{"formula": "Mn2Pd3Pt", "sg": "Cmmm", "xc": "r2SCAN", "(ρλ)_max (worst transport axis) [×10⁻¹⁶ Ω m²]": 20.6}
{"formula": "IrMg2RhSn4", "sg": "Amm2", "xc": "r2SCAN", "(ρλ)_max (worst transport axis) [×10⁻¹⁶ Ω m²]": 26.8}
{"formula": "Sr4MgGa2", "sg": "R-3m", "xc": "r2SCAN", "(ρλ)_max (worst transport axis) [×10⁻¹⁶ Ω m²]": 42.9, "spin polarisation of the current [%]": -12}
{"formula": "InSn5Se6", "sg": "C2/m", "xc": "r2SCAN+rVV10", "(ρλ)_max (worst transport axis) [×10⁻¹⁶ Ω m²]": 40.9}
{"formula": "BiHf5", "sg": "Cmmm", "xc": "r2SCAN", "(ρλ)_max (worst transport axis) [×10⁻¹⁶ Ω m²]": 21.3}
{"formula": "Ga2Y6Zn", "sg": "Immm", "xc": "r2SCAN", "(ρλ)_max (worst transport axis) [×10⁻¹⁶ Ω m²]": 63.5}
{"formula": "ScMgSn", "sg": "P63/mmc", "xc": "r2SCAN", "(ρλ)_max (worst transport axis) [×10⁻¹⁶ Ω m²]": 27.6}
{"formula": "Li2PaPuSe4", "sg": "P2/m", "xc": "r2SCAN", "(ρλ)_max (worst transport axis) [×10⁻¹⁶ Ω m²]": 218, "spin polarisation of the current [%]": 100}
{"formula": "Ba3TiIr2O9", "sg": "P63/mmc", "xc": "r2SCAN", "(ρλ)_max (worst transport axis) [×10⁻¹⁶ Ω m²]": 144, "spin polarisation of the current [%]": -100}
{"formula": "Nb3VSe6", "sg": "P6322", "xc": "r2SCAN", "(ρλ)_max (worst transport axis) [×10⁻¹⁶ Ω m²]": 434, "spin polarisation of the current [%]": -16}
{"formula": "Ag6Ga12In", "sg": "R-3m", "xc": "r2SCAN", "(ρλ)_max (worst transport axis) [×10⁻¹⁶ Ω m²]": 17.5}
{"formula": "LaY4Mg", "sg": "P4/mmm", "xc": "r2SCAN", "(ρλ)_max (worst transport axis) [×10⁻¹⁶ Ω m²]": 84.6}
{"formula": "Ge2Ni4Si2Y3", "sg": "Immm", "xc": "r2SCAN", "(ρλ)_max (worst transport axis) [×10⁻¹⁶ Ω m²]": 35.8}
{"formula": "P2PdSr2", "sg": "C2/m", "xc": "r2SCAN", "(ρλ)_max (worst transport axis) [×10⁻¹⁶ Ω m²]": 270}
{"formula": "CoCuSi2Y", "sg": "I-4m2", "xc": "r2SCAN", "(ρλ)_max (worst transport axis) [×10⁻¹⁶ Ω m²]": 18.5, "spin polarisation of the current [%]": 52}
{"formula": "Nb8PdSb4Si2", "sg": "I-42m", "xc": "r2SCAN", "(ρλ)_max (worst transport axis) [×10⁻¹⁶ Ω m²]": 21.2}